First-principles data

amorphous 30.4PbO-9.9Al2O3-7Bi2O3-52.6TeO2 (mol%) by r2SCAN+rVV10 (remark: a learned potential made the glass; this method failed its lab check; its conductivities tend to be low) -> Allen–Feldman (AF) thermal conductivity at T = 300 K 0.408 W/m-K, thermal diffusivity α at 300 K 0.210 mm²/s
Ti2Mn3Fe in P63/mmc by DFT-r2SCAN -> unsigned quadrupole coupling constant (QCC) of Mn 16.9 MHz, max. NQR freq. (Mn) 4.85 MHz, V_zz(Fe) -3.25 ×10²¹ V/m², EFG asymmetry parameter η at the Fe site 0.33
La2GaN3 in C2/c, Ga on N's site, site 4e at 0 0.99 0.25 by DFT-HSE06 (remark: further charges may be stable) -> (4+/0) defect level above the top of the valence band 1.48 eV, (4+/0) defect level below the bottom of the conduction band 1.15 eV, acceptor ionization energy (0/-) 1.81 eV, (0/-) defect level below the bottom of the conduction band 0.82 eV, (-/2-) defect level above the top of the valence band 2.32 eV, (-/2-) defect level below the bottom of the conduction band 0.31 eV
AgSb2Sr in P4/nmm, tetragonal by r2SCAN+rVV10 -> nearest-neighbour Ag–Sb distance 2.81 angstrom, Sb–Sb nearest-neighbor distance 3.15 angstrom, nearest-neighbour Sr–Sb distance 3.35 angstrom
AlH6Ti in R-3, rhombohedral, keeping the CrAlH6 lattice by PBEsol+DMFT -> maximum long-time d-shell magnetic moment in the paramagnetic phase 0.777 Bohr magnetons, maximum short-time (τ = 0) d-shell moment 1.528 Bohr magnetons, quasiparticle mass enhancement 1/Z 2.259
Cl5Cu2Rb2 in Ima2, orthorhombic by r2SCAN+U+rVV10 -> mean atomic volume 26.1 Å³/atom
Cu2HgGeSe2S2 in C2 by DFT-r2SCAN -> formation energy -0.34 eV/atom
CdHg2MgS4 in I-42m, tetragonal by r2SCAN + SOC -> magnitude of the valence-band spin splitting 6 meV, α (VB spin splitting) 0.24 eV Å, spin splitting of the conduction band 0.00 meV, conduction-band spin-splitting coefficient α 0.10 eV Å
Al2Ga3P3Sb2 in Imm2, orthorhombic by r2SCAN+D3(BJ) -> lowest optical phonon frequency at Γ (imaginary shown as negative) 54.07 cm-1
Ba6Te5 in C2/m, monoclinic by r2SCAN+rVV10 -> net spin moment μ_S from a spin-orbit calculation 0.80 μB per formula unit
MnNi2Pt8 in C2/m, monoclinic by DFT-r2SCAN -> saturation magnetic polarisation J_s 0.61 T, spin polarization at the Fermi level -15 %
Cd (0001) in contact with MoSi-terminated W5Si3-type Mo5Si3 (110) by r2SCAN+rVV10 -> ideal work of separation 2.22 J/m2, work of adhesion (lesser of the work of separation and twice the metal surface energy) 0.92 J/m2, wetting angle θ 0 °, interface spacing 2.25 angstrom
S2Se2Y3 in C2/m, monoclinic by r2SCAN+rVV10 -> V_zz(Se) -2.04 ×10²¹ V/m², EFG asymmetry parameter η at the Se site 0.34, V_zz(S) -0.23 ×10²¹ V/m², EFG asymmetry parameter η at the S site 0.71, unsigned quadrupole coupling constant (QCC) of S 0.382 MHz, max. NQR freq. (S) 0.206 MHz
Co3MgO24P8 in C2, monoclinic by r2SCAN+U shifted to the HSE06 gap -> refractive index at 589 nm nearly normal to the bc plane 1.62, real part of the refractive index for E ∥ b at 589 nm 1.63, 589 nm refractive index for polarization 9° off the c-axis 1.65
AlIn2N2Sb in P3m1, trigonal by MACE-MPA-0 (machine-learned potential) -> mean atomic volume 20.9 Å³/atom
tetragonal CuAlSe2 (101) covered by orthorhombic Co2Si (100) by r2SCAN+rVV10 -> shortest nearest-neighbor distance across the interface 2.24 angstrom, interface dipole potential -1.00 eV
Bi4SnTe7 in P-3m1, electrons by r2SCAN + SOC (remark: The undoped crystal's own electrons and holes change the coefficient by 10 μV/K or more up to 10¹⁹ per cm³ at 300 K, up to 10²⁰ at 600 K and up to 10²⁰ at 900 K, and the second set's often at heavier doping and lower temperature too. Those values, of which some even have their sign reversed, hang on the gap, and on giving electrons and holes the same relaxation time. r2SCAN usually makes a gap too narrow. HSE06 gives these bands a gap of 0.06 eV) -> thermopower at 900 K for a doping level of 1e+20 cm⁻³ -84 uV/K
Cs2NaO12Os3 in R-3m, rhombohedral by DFT-r2SCAN -> calculated electronic band gap 0.00 eV
Ca3Ni2Sn3 in C2/m by DFT-r2SCAN -> average QTAIM atomic volume of Ca 14.9 Å³, average QTAIM atomic volume of Ni 19.4 Å³, average QTAIM atomic volume of Sn 35.0 Å³
CuFe2(P2O7)2 in P21/c by r2SCAN+U -> B/G 1.41, longitudinal acoustic velocity 6.13 km/s, transverse speed of sound 3.70 km/s, average acoustic velocity 4.09 km/s, θ_D 521 K, minimum phonon thermal conductivity 1.4 W/m-K
β-tungsten monoboride(111), B termination above W by DFT-r2SCAN -> workfunction 4.78 eV
HfRuB4 in Cmmm by DFT-r2SCAN -> unscreened intraband plasma energy 4.28 eV, smallest eigenvalue of the unscreened plasma frequency tensor 3.79 eV, lowest bulk plasmon energy 23.14 eV, solar absorptivity of the opaque material 46 %, visible transmittance T_vis at a film thickness of 10 nm 24 %, width of the hyperbolic region 0.00 eV
AgLa5Ni2 in I4/mcm, tetragonal by DFT-r2SCAN -> magnetization M 0.18 μB per atom
KSrP in F-43m by SevenNet-l3i5 (machine-learned potential) (remark: without LO-TO splitting) -> ω_max(Γ) 171 cm-1